Calculated properties

Within DFT-r2SCAN, SnZn3Ca4 (space group R-3m) is found to have a real permittivity ε′ at 633 nm of -5.9 and an ε_2 at 633 nm of 13.